Computed values

C24H28B2N4Ni in P-1, #2 was studied in r²SCAN+rVV10, where its main component Vzz of the EFG tensor at Ni equals -15.8 ×10²¹ V/m², its Ni quadrupolar asymmetry parameter ηQ equals 0.07, its Ni quadrupolar coupling constant CQ (absolute value) equals 62.0 MHz, its highest-frequency Ni NQR line equals 31.0 MHz, its main component Vzz of the EFG tensor at B equals -0.49 ×10²¹ V/m² and its B quadrupolar asymmetry parameter ηQ equals 0.98. Pb2PtPuO6 in C2/m, #12 was studied in r²SCAN+U, where its main component Vzz of the EFG tensor at Pb equals -16.1 ×10²¹ V/m² and its Pb quadrupolar asymmetry parameter ηQ equals 0.29. Within DFT-r2SCAN, La2FeGe3 in Fmmm, #69 is found to have a main component Vzz of the EFG tensor at Fe of 7.44 ×10²¹ V/m² and a Fe quadrupolar asymmetry parameter ηQ of 0.45. CaYCuTe2Se in Cmcm, #63 was studied in r²SCAN+rVV10, where its main component Vzz of the EFG tensor at Cu equals -0.25 ×10²¹ V/m², its Cu quadrupolar asymmetry parameter ηQ equals 0.38, its Cu quadrupolar coupling constant CQ (absolute value) equals 1.33 MHz, its highest-frequency Cu NQR line equals 0.682 MHz, its main component Vzz of the EFG tensor at Te equals 13.0 ×10²¹ V/m² and its Te quadrupolar asymmetry parameter ηQ equals 0.29. Ba2PrSbO6 in Fm-3m, #225 was studied in DFT-r2SCAN, where its main component Vzz of the EFG tensor at Ba equals 0.00 ×10²¹ V/m², its main component Vzz of the EFG tensor at Pr equals 0.00 ×10²¹ V/m², its main component Vzz of the EFG tensor at Sb equals 0.00 ×10²¹ V/m², its main component Vzz of the EFG tensor at O equals 5.59 ×10²¹ V/m², its O quadrupolar asymmetry parameter ηQ equals 0.00 and its O quadrupolar coupling constant CQ (absolute value) equals 3.46 MHz. Within r²SCAN+rVV10, PbB2Cl8 in C2/c, #15 is found to have a main component Vzz of the EFG tensor at Pb of 7.29 ×10²¹ V/m², a Pb quadrupolar asymmetry parameter ηQ of 0.64, a main component Vzz of the EFG tensor at B of -0.71 ×10²¹ V/m², a B quadrupolar asymmetry parameter ηQ of 0.56, a B quadrupolar coupling constant CQ (absolute value) of 0.695 MHz and a highest-frequency B NQR line of 0.366 MHz. Within r²SCAN+rVV10, barium titanium selenide in C2221, #20 is found to have a main component Vzz of the EFG tensor at Ba of 4.25 ×10²¹ V/m², a Ba quadrupolar asymmetry parameter ηQ of 0.13, a Ba quadrupolar coupling constant CQ (absolute value) of 24.3 MHz, a highest-frequency Ba NQR line of 12.2 MHz, a main component Vzz of the EFG tensor at Ti of -2.71 ×10²¹ V/m² and a Ti quadrupolar asymmetry parameter ηQ of 0.38. LaCeOs2P2O2 in P4mm, #99 was studied in DFT-r2SCAN, where its main component Vzz of the EFG tensor at La equals 0.93 ×10²¹ V/m², its La quadrupolar coupling constant CQ (absolute value) equals 4.63 MHz, its highest-frequency La NQR line equals 0.967 MHz and its main component Vzz of the EFG tensor at O equals -0.85 ×10²¹ V/m². Within r²SCAN+U+rVV10, RbMnSn2I8 in P-1, #2 is found to have a main component Vzz of the EFG tensor at Rb of -2.28 ×10²¹ V/m², a Rb quadrupolar asymmetry parameter ηQ of 0.03, a Rb quadrupolar coupling constant CQ (absolute value) of 7.35 MHz, a highest-frequency Rb NQR line of 3.67 MHz, a main component Vzz of the EFG tensor at Mn of -2.92 ×10²¹ V/m² and a Mn quadrupolar asymmetry parameter ηQ of 0.81. MgRhP in P-62m, #189 was studied in DFT-r2SCAN, where its main component Vzz of the EFG tensor at Mg equals 0.37 ×10²¹ V/m², its Mg quadrupolar asymmetry parameter ηQ equals 0.34, its Mg quadrupolar coupling constant CQ (absolute value) equals 1.79 MHz, its highest-frequency Mg NQR line equals 0.525 MHz, its main component Vzz of the EFG tensor at Rh equals -2.47 ×10²¹ V/m² and its Rh quadrupolar asymmetry parameter ηQ equals 0.42. Within DFT-r2SCAN, CaLaMg2Au4 in P4/mmm, #123 is found to have a main component Vzz of the EFG tensor at Ca of 0.40 ×10²¹ V/m², a Ca quadrupolar asymmetry parameter ηQ of 0.00, a Ca quadrupolar coupling constant CQ (absolute value) of 0.390 MHz and a highest-frequency Ca NQR line of 0.084 MHz. Within DFT-r2SCAN, Co5Si in Cmmm, #65 is found to have a main component Vzz of the EFG tensor at Si of 1.51 ×10²¹ V/m² and a Si quadrupolar asymmetry parameter ηQ of 0.21.